First-principles data

| Formula | Space group | Functional | Remark | Total spin moment per formula unit [μB] |
|---|---|---|---|---|
| VPt2S6 | C2/m | r2SCAN+rVV10 | another spin order may be lower | 1.18 |
| La2WH6 | Fm-3m | r2SCANh | - | 0.00 |
| RuWO4 | P21212 | r2SCAN+rVV10 | - | 0.00 |
| PbZn15O16 | Cm | B3LYP | - | 0.00 |
| Lu2FeCoC2 | P42/mcm | r2SCAN | - | 0.00 |
| ScAg3Hg2 | P-62m | r2SCAN | - | 0.00 |
| AlHfF7 | Pnma | r2SCAN | - | 0.00 |
| Ba2TaSe2S2 | I4/mmm | r2SCAN+rVV10 | - | 0.00 |
| AgCrF4 | Pmna | r2SCAN+U | - | 0.00 |
| RaIr2 | P6/mmm | PBE | - | 0.00 |
| Na2ZnGeS4 | I-4 | r2SCAN+rVV10 | - | 0.00 |
| Rb2CuAlAs2 | Ibam | r2SCAN+rVV10 | - | 0.00 |
| Fe2Si2O7 | Aea2 | r2SCAN+U | - | 0.00 |
| MnPt3Pd | Imm2 | LDA | not the ground state | 3.70 |
| CoNiSi | Pnma | r2SCAN | - | 0.64 |
| CaMg15O16 | Cmmm | HSE06 | - | 0.00 |
| ZnNi2O4 | Fd-3m | LDA | - | 1.93 |
| Ba2CuSi2O7 | P-421m | r2SCAN+U | - | 0.00 |
| FePtNi2 | P4/mmm | r2SCAN | - | 5.28 |
| Mn2FeB2 | P4/mbm | r2SCAN | - | 6.53 |
| Sn2Nb2O7 | C2/m | r2SCAN | - | 0.00 |
| BaMo2F8 | Immm | r2SCAN+D3(BJ) | not the ground state | 6.00 |
| Y2FeGaC | P4/mmm | r2SCAN | - | 0.00 |
| CaIBr (calcium bromide iodide) | I4/m | PBE | - | 0.00 |